- CdCl2-type I2Ni (R-3m): B3LYP (remark: it relaxed far from the starting structure) ΔHf -0.53 eV per atom [measured: formation enthalpy -22.4 kcal/mol (298 K)]
- UZrC2 (R-3m): r²SCAN density 10.25 g/cm^3, E_compound − E_competing phases 10 meV per atom, atomisation energy per atom 7.23 eV per atom, density of states at the Fermi energy 0.55 per eV per atom
- Ge4S6Si (Cc), holes: r²SCAN with spin–orbit coupling peak relaxation-time-normalized power factor at 300 K 7.0 ×10¹⁰ W/(m K² s), peak relaxation-time-normalized power factor at 600 K 11 ×10¹⁰ W/(m K² s), peak relaxation-time-normalized power factor at 900 K 14 ×10¹⁰ W/(m K² s)
- Bi4SiSnZn2 (I-4): PET-OMAD-S (machine-learned potential) stiffness matrix element C44 22.86 GPa, ν (Hill average) 0.323, vL (polycrystal) 3.005 km s⁻¹, isotropic aggregate VS 1.535 km s⁻¹, Debye temperature (elastic) 161.3 K
- Sr4Ga8Ge15 (R3), (3-2-12) surface: r²SCAN+rVV10 γ_surf 0.93 J m-2
- wurtzite OZn (P63mc): r²SCAN+rVV10 shear modulus G 40.2 GPa, E 111 GPa [measured: shear modulus 45.6 GPa (polycrystal, 298 K, density 5700 kg/m3, read from graph), Young's modulus 127 GPa (ceramic, 298 K, extrapolated to zero porosity)]
- Al3AsInN3 (Pm): rMS-RPBEl ΔHf -0.55 eV per atom
- Ga2SiTe (I-42d), (110) face: r²SCAN VBM depth below vacuum 4.97 eV
- indium gallium zinc oxide (InGaZnO4) (P2/m), Sn–Ga defect pair (Sn_Ga–Ga_Zn), an ordered alloy: PBE0 binding energy for Ga_Zn^{•} + Sn_Ga^{•} → (Ga_Zn–Sn_Ga)^{••} (positive means attraction) -0.37 eV
- CsCl-type TcTi: r²SCAN minimum Ti–Tc interatomic distance 2.68 Å
- ekanite (Ca2O20Si8Th), F substituting for O (F_O), site 16k at 0.11 0.26 0.92: r²SCAN with HSE06 band edges zero-phonon transition energy for hole capture by the q = -1 defect 4.78 eV, Franck–Condon relaxation energy on hole trapping by the -1 charge state 1.59 eV, mean energy of the phonons coupled to hole capture by a centre of charge -1 74 meV, classical barrier for nonradiative hole capture in charge state -1 1.60 eV, luminescence band maximum for radiative capture of a hole by the defect with charge -1 3.19 eV, emission FWHM at 300 K for hole capture in charge state -1 0.86 eV
- YbCr4Al8 (I4/mmm): r²SCAN (remark: metallic, and in good metals electrons carry most of the heat) bulk/shear modulus ratio 1.11, vl 6.50 km s⁻¹, vt 4.15 km s⁻¹, average acoustic velocity 4.56 km s⁻¹, Debye temperature 536 K, minimum lattice thermal conductivity κ_min 1.3 W/mK